Simulation summary

Crystal; Space group; System; Functional; Remark; Result
Cu2 Ge1 S2 Te1; Imm2, #44; -; r²SCAN with the gap of HSE06, with independent particles; -; "extinction coefficient κ of the film at a wavelength of 365 nm 1.06; Re(ñ) of the film at 365 nm 3.11"
N6 Sr5 Ti2; C2/c, #15; titanium interstitial (Ti_i), in the growth that favours it most; r²SCAN with HSE06 band edges; further charges may be stable; "defect formation energy of the +1 charge state for E_F at the valence band edge 2.52 eV; defect formation energy of the 0 charge state for E_F at the valence band edge 4.77 eV"
Mg4 S8 Y3; C2/m, #12; -; r²SCAN; -; "Y 4d orbital occupancy per atom 2.0; S 3p orbital occupancy per atom 5.1; normalized first moment of the occupied S 3p projected density of states about E_F -4.68 eV"
Ga3 Ni4 Ta1; R-3m, #166; -; r²SCAN; -; maximum ρλ over the transport axes 12.9 ×10⁻¹⁶ Ω m²
Ba1 Ni2 Zn3; Cmcm, #63; -; r²SCAN; -; density of states at the Fermi energy 0.52 per eV per atom
Ni2 O7 Sc2; Fd-3m, #227; -; HSE06; -; "calculated minimum vertical gap between the valence and conduction bands 2.00 eV; calculated SOC-corrected band gap 2.00 eV"
Cu4AuAl; C2/m; -; r²SCAN; -; "average Bader charge of Cu -0.16 e; average Bader charge of Au -1.02 e; average Bader charge of Al 1.66 e"
In6TeO12; R-3; Te on In's site; r²SCAN with HSE06 band edges; further charges may be stable; "ZPL for capture of a valence-band hole (initial charge state +1) 1.77 eV; lattice reorganization energy λ (h⁺ capture, initial q = +1) 0.81 eV; mean phonon energy ħω for hole capture at q = +1 60 meV; lower limit of the Huang-Rhys parameter for hole capture at q = +1 13.4; classical barrier height E_b for nonradiative h⁺ capture at q = +1 0.29 eV; vertical emission energy for radiative hole capture by the +1 state 0.96 eV"
YTaGa; P4/nmm; -; r²SCAN; -; maximum ρλ over the transport axes 214 ×10⁻¹⁶ Ω m²
h-BN; P63/mmc, #194; beryllium–hydrogen defect pair (Be_B–H_i); r²SCAN; -; "metastable trap level E_t − E_v (−1/0) 4.52 eV; metastable trap level E_t − E_v (−2/−1) 2.73 eV"
GaPSeS3; P1; self-trapped hole; r²SCAN; -; "stabilisation energy of the self-trapped state 0.02 eV; energy level above the valence band maximum 0.36 eV; lattice deformation energy 0.34 eV"
Ba1 O11 P2 Ta2; R-3m, #166; -; r²SCAN; -; "ab-plane hole mass 2.0 m₀; effective mass of holes in the c direction 2.2 m₀"